formula, method, remark, result
Pt₃Bi deposited on ZrO₂, r2SCAN with HSE06 band edges, a learned potential made the glass; doubtful, Schottky barrier to the valence band 3.362 eV
MgNi deposited on ZrO₂, r2SCAN with HSE06 band edges, a learned potential made the glass; doubtful, Schottky barrier to the valence band 4.30 eV
Cd₃Ti deposited on ZrO₂, r2SCAN with HSE06 band edges, a learned potential made the glass; doubtful, Schottky barrier to the valence band 4.06 eV
1L BiOI supported on Hf(0001), r2SCAN+rVV10 with HSE06 band edges, "this method failed a lab check: a barrier's change between two contacts, against spectra", Schottky barrier to the valence band 2.738 eV
amorphous Ga0.6Ti0.4O1.03N0.44 on GaN, r2SCAN with hybrid band edges, a learned potential made the glass, band offset VBM(GaN) − VBM(Ga₀.₆Ti₀.₄O₁.₀₃N₀.₄₄) -0.015 eV
MgZn deposited on HfO₂, r2SCAN with HSE06 band edges, a learned potential made the glass; doubtful, Schottky barrier to the valence band 4.608 eV
Ir3Al on amorphous SiO2, r2SCAN with HSE06 band edges, a learned potential made the glass; doubtful, Schottky barrier to the valence band 4.516 eV
Ti3Au on Cd2SeTe(001), r2SCAN with HSE06 band edges, this method failed its lab check, Schottky barrier to the valence band 1.21 eV